{"formula": "PtSrBa3", "sg": "R-3m, no. 166", "case": "La_Sr defect, 1 in every 7 substituted", "xc": "DFT-PBEsol", "substitution energy [eV]": 1.2}
{"formula": "γ-Nb4N3", "sg": "I4/mmm, no. 139", "case": "Mg_Nb defect (4-fold site), 1 in every 20 substituted", "xc": "DFT-HSE06", "substitution energy [eV]": 1.3}
{"formula": "SnRu2Zr", "sg": "Fm-3m, no. 225", "case": "Al_Sn defect, 1 in every 8 substituted", "xc": "SevenNet-l3i5 (machine-learned potential)", "substitution energy [eV]": -0.5}
{"formula": "PdCs2Te2", "sg": "Pbam, no. 55", "case": "Au_Pd defect, 1 in every 8 substituted", "xc": "optB88-vdW", "substitution energy [eV]": 0.6}
{"formula": "Pt4S2Se3Te3", "case": "Bi_Te defect (site 1 of 3) in a sheet, 1 in every 6 substituted", "xc": "vdW-DF-cx", "remark": "doubtful: it includes the strain energy of another functional's geometry", "substitution energy [eV]": 0.1}
{"formula": "Pd2TiSb", "sg": "P4/mmm, no. 123", "case": "As_Sb defect, 1 in every 8 substituted", "xc": "r2SCAN+SOC", "remark": "doubtful: it includes the strain energy of another functional's geometry", "substitution energy [eV]": -0.1}
{"formula": "1T-niobium disulfide", "case": "Sb_S defect, 1 in every 18 substituted", "xc": "optB88-vdW", "remark": "doubtful: it includes the strain energy of another functional's geometry", "substitution energy [eV]": 2.3}
{"formula": "SrBiAs", "sg": "C2/c", "case": "Ba substituting for Sr, 1 in 10", "xc": "DFT-HSE06", "substitution energy [eV]": -0.2}
{"formula": "In3Ga2Al3As8", "sg": "Cm", "case": "Sn substituting for Al (site 1 of 3), 1 in 9", "xc": "DFT-PBEsol", "remark": "doubtful", "substitution energy [eV]": 1.2}
{"formula": "GaHg2CuTe4", "sg": "I-42m, no. 121", "case": "P_Te defect, 1 in every 16 substituted", "xc": "MACE-MPA-0 (machine-learned potential)", "substitution energy [eV]": 0.4}
{"formula": "In6Ir", "sg": "P4/mmm, no. 123", "case": "Cu_Ir defect, 1 in every 4 substituted", "xc": "DFT-r2SCAN", "remark": "doubtful", "substitution energy [eV]": 0.7}
{"formula": "SrAg2Al2", "sg": "Cmme", "case": "Ge substituting for Al (4-fold site), 1 in 12", "xc": "optB88-vdW", "remark": "doubtful: it includes the strain energy of another functional's geometry", "substitution energy [eV]": 0.2}
{"formula": "SnAg2Te3", "sg": "Cc, no. 9", "case": "S_Te defect (site 3 of 3), 1 in every 18 substituted", "xc": "r2SCAN+SOC", "remark": "doubtful: it includes the strain energy of another functional's geometry", "substitution energy [eV]": -0.2}
{"formula": "Ca4In2O", "sg": "I41/amd", "case": "Sr substituting for Ca (13-fold site), 1 in 16", "xc": "optB88-vdW", "remark": "doubtful: it includes the strain energy of another functional's geometry", "substitution energy [eV]": 0.3}
{"formula": "Rh2HgPdO6", "sg": "Cmmm, no. 65", "case": "S_O defect (2-fold site), 1 in every 18 substituted", "xc": "rMS-RPBEl", "remark": "doubtful: it includes the strain energy of another functional's geometry", "substitution energy [eV]": 1.2}
{"formula": "L12 SnPd3", "sg": "Pm-3m, no. 221", "case": "Y_Sn defect, 1 in every 8 substituted", "xc": "DFT-HSE06", "remark": "doubtful: it includes the strain energy of another functional's geometry", "substitution energy [eV]": -1.6}
{"formula": "Sn2Cu4Sc3", "sg": "P31m, no. 157", "case": "Zn_Cu defect (9-fold site), 1 in every 12 substituted", "xc": "r2SCAN+rVV10", "substitution energy [eV]": -0.4}
{"formula": "GaCo2Ir", "sg": "F-43m, no. 216", "case": "Au_Co defect (next to 4 Co and 4 Ir), 1 in every 16 substituted", "xc": "DFT (LDA)", "remark": "doubtful: it includes the strain energy of another functional's geometry", "substitution energy [eV]": 1.1}
{"formula": "V12AuSi3", "sg": "Pmmm", "case": "Fe substituting for V (site 4 of 5), 1 in 24", "xc": "MACE-MPA-0 (machine-learned potential)", "substitution energy [eV]": 0.2}
{"formula": "Chevrel-phase Mo3Se4", "case": "B_Se defect (3-fold site), 1 in every 16 substituted", "xc": "MACE-MPA-0 (machine-learned potential)", "substitution energy [eV]": 3.0}
{"formula": "Ga4N3As", "sg": "Cm, no. 8", "case": "Pb_Ga defect (next to 3 N), 1 in every 16 substituted", "xc": "DFT-HSE06", "remark": "doubtful: it includes the strain energy of another functional's geometry", "substitution energy [eV]": 3.7}
{"formula": "Cr5TlSe8", "sg": "P-1, no. 2", "case": "Ti_Cr defect (site 1 of 3), 1 in every 10 substituted", "xc": "DFT-r2SCAN", "substitution energy [eV]": -1.1}
{"formula": "Ti3Pb2SrO9", "sg": "Pm, no. 6", "case": "Nb_Ti defect (site 2 of 3), 1 in every 6 substituted", "xc": "r2SCAN+SOC", "substitution energy [eV]": 1.6}
{"formula": "ZnPt2Ti3", "sg": "Pmma, no. 51", "case": "Mg_Ti defect (next to 6 Pt, 4 Ti and 2 Zn), 1 in every 12 substituted", "xc": "DFT-r2SCAN", "substitution energy [eV]": 0.7}